Computed values

With PBEsol+DMFT, we obtain for Ta3TiMn8Al4 in Pm-3m an electronic heat capacity coefficient γ of 144.10 mJ/(mol K²).
Calculations on the (11-20) facet of CuO2Br in R-3m, no. 166 (4.7 Å thick layer) with PBEsol+DMFT yield an electronic heat capacity coefficient γ of 13.904 mJ/(mol K²).
Calculations on a (001) film of HfTaSi (about 7 Å thick (on the ordered crystal's own axes), with Nb for the outermost Hf) with PBEsol+DMFT yield an electronic heat capacity coefficient γ of 4.713 mJ/(mol K²).
With PBEsol+DMFT, we obtain for Hf2V2C3N in C2/m an electronic heat capacity coefficient γ of 6.136 mJ/(mol K²).
Calculations on Ru3Ga in Pm-3m, no. 221 with PBEsol+DMFT yield an electronic heat capacity coefficient γ of 21.136 mJ/(mol K²).
With PBEsol+DMFT, we obtain for the (001) surface of RuIrCu in P4/nmm (10.8 Å film) an electronic heat capacity coefficient γ of 8.397 mJ/(mol K²).
With PBEsol+DMFT, we obtain for Sc2Fe2CoAl in C2/m, no. 12 (+2% (100) biaxial strain) an electronic heat capacity coefficient γ of 87.78 mJ/(mol K²).
With PBEsol+DMFT, we obtain for Ru2Ir in P-6m2, no. 187 (remark: doubtful: differences from other cells or methods may come from unequal k-meshes, smearings or other settings) an electronic heat capacity coefficient γ of 6.630 mJ/(mol K²).
Calculations on Mn2Fe2Ni3 in R3m (at 15 GPa) with PBEsol+DMFT yield an electronic heat capacity coefficient γ of 55.601 mJ/(mol K²).
Calculations on Rh3Co7 in Amm2, no. 38 with PBEsol+DMFT yield an electronic heat capacity coefficient γ of 124.9 mJ/(mol K²).
With PBEsol+DMFT, we obtain for SrCuF6 in C2/m, no. 12 (constrained to the CaCuF6 lattice) an electronic heat capacity coefficient γ of 23.336 mJ/(mol K²).
Calculations on Ti3Ge in Cmcm, no. 63 with PBEsol+DMFT yield an electronic heat capacity coefficient γ of 9.368 mJ/(mol K²).
Calculations on Fe2Al3 in I4/mmm, no. 139 with PBEsol+DMFT yield an electronic heat capacity coefficient γ of 18.100 mJ/(mol K²).
Calculations on Ti2FeIr2PdTl2 in P-4m2 (on the lattice of Ti2FeIr2PdAl2) with PBEsol+DMFT yield an electronic heat capacity coefficient γ of 17.440 mJ/(mol K²).
With PBEsol+DMFT, we obtain for Ti4Al3 in P6/mmm, no. 191 an electronic heat capacity coefficient γ of 10.822 mJ/(mol K²).
Calculations on Cr2CuN in Pmmn, no. 59 with PBEsol+DMFT yield an electronic heat capacity coefficient γ of 14.072 mJ/(mol K²).
Calculations on Co5GaC2 in Immm (-0.5% biaxial strain in the (001) plane) with PBEsol+DMFT yield an electronic heat capacity coefficient γ of 25.304 mJ/(mol K²).
With PBEsol+DMFT, we obtain for Cu2PtNiAl4 in P4/mmm, no. 123 an electronic heat capacity coefficient γ of 4.352 mJ/(mol K²).
Calculations on Ti4C in Pm-3m with PBEsol+DMFT yield an electronic heat capacity coefficient γ of 28.965 mJ/(mol K²).
Calculations on VIr3 in Pm-3m, no. 221 with PBEsol+DMFT yield an electronic heat capacity coefficient γ of 5.340 mJ/(mol K²).
Calculations on Ti2VSSe5 in P3m1, no. 156 with PBEsol+DMFT yield an electronic heat capacity coefficient γ of 29.466 mJ/(mol K²).
With PBEsol+DMFT, we obtain for Sc2CoIn in P4/mmm (-0.5% biaxial strain in the (100) plane) an electronic heat capacity coefficient γ of 13.012 mJ/(mol K²).
Calculations on W3NbSi2C6 in P3m1 with PBEsol+DMFT yield an electronic heat capacity coefficient γ of 18.60 mJ/(mol K²).
With PBEsol+DMFT, we obtain for ZrRuPdSi2 in I-4m2 an electronic heat capacity coefficient γ of 5.400 mJ/(mol K²).
With PBEsol+DMFT, we obtain for Ta2MoCN2 in Pm an electronic heat capacity coefficient γ of 2.244 mJ/(mol K²).
With PBEsol+DMFT, we obtain for TaNb2W13 in Amm2, no. 38 an electronic heat capacity coefficient γ of 13.44 mJ/(mol K²).
Calculations on CoPdNi4 in P3m1 (+1.2% uniaxial strain along [11-20]) with PBEsol+DMFT yield an electronic heat capacity coefficient γ of 115.50 mJ/(mol K²).
With PBEsol+DMFT, we obtain for Pt4Ni in C2/m, no. 12 an electronic heat capacity coefficient γ of 26.910 mJ/(mol K²).
Calculations on Nb2Pt3 in I4/mmm, no. 139 with PBEsol+DMFT yield an electronic heat capacity coefficient γ of 13.220 mJ/(mol K²).
Calculations on CrMn2Co in Fm-3m, no. 225 with PBEsol+DMFT yield an electronic heat capacity coefficient γ of 92.92 mJ/(mol K²).
With PBEsol+DMFT, we obtain for D019 Fe3Ge in P63/mmc, no. 194 (+2.4% [0001] uniaxial strain, lateral dimensions fixed) an electronic heat capacity coefficient γ of 105.28 mJ/(mol K²).
Calculations on Co3As in Pm-3n, no. 223 with PBEsol+DMFT yield an electronic heat capacity coefficient γ of 68.20 mJ/(mol K²).